- Pd6GaAs [P4/mmm]: DFT (r2SCAN) E_hull 103 meV/atom, E_coh 4.13 eV per atom, DOS at EF 0.36 per eV per atom, bare Sommerfeld coefficient 6.80 mJ/(mol K²), crystallographic density Dx 10.95 g/cc